[r2SCAN meta-GGA] Au4Zn3 (space group R-3): cell volume V (hexagonal axes, Z = 6) = 670.3 Å³